Computed values

Within r²SCAN, MgIr4Ga3 (P4/mmm) is found to have a shear modulus G of 110 GPa, an elastic modulus (E) of 284 GPa, a Poisson coefficient of 0.29, a density of 15 g/cm3, a hydrostatic bulk modulus of 227 GPa and an A^U of 0.01.
Within r²SCAN, Bi₂DyO₄I (P4/mmm) is found to have a shear modulus G of 42.0 GPa, an elastic modulus (E) of 106 GPa, a Poisson coefficient of 0.26, a density of 8.67 g/cm3, a hydrostatic bulk modulus of 66.7 GPa and an A^U of 1.3.
Within r²SCAN, In₂ZnPd₉ (P4/mmm) is found to have a shear modulus G of 33.5 GPa, an elastic modulus (E) of 94.2 GPa, a Poisson coefficient of 0.40, a density of 11.2 g/cm3, a hydrostatic bulk modulus of 164 GPa and an A^U of 4.4.
LaSrSeS (R3m) was studied in r²SCAN+rVV10, where its shear modulus G equals 37.5 GPa, its elastic modulus (E) equals 94.2 GPa, its Poisson coefficient equals 0.26, its density equals 5.10 g/cm3, its hydrostatic bulk modulus equals 64.5 GPa and its A^U equals 1.5.
Ba3Ru2O9 (C2/c) was studied in r²SCAN+U, where its shear modulus G equals 31 GPa and its elastic modulus (E) equals 80 GPa.
Within r²SCAN, Sc2CuSe (Cmcm) is found to have a shear modulus G of 47 GPa and an elastic modulus (E) of 119 GPa.
Within r²SCAN, EuGe (Cmcm) is found to have a shear modulus G of 34.7 GPa, an elastic modulus (E) of 84.8 GPa, a Poisson coefficient of 0.22, a density of 7.13 g/cm3, a hydrostatic bulk modulus of 50.7 GPa and an A^U of 0.48.
Within r²SCAN, AlInV₄C₂ (P-6m2) is found to have a shear modulus G of 126 GPa, an elastic modulus (E) of 304 GPa, a Poisson coefficient of 0.21, a density of 6.11 g/cm3, a hydrostatic bulk modulus of 174 GPa and an A^U of 0.05.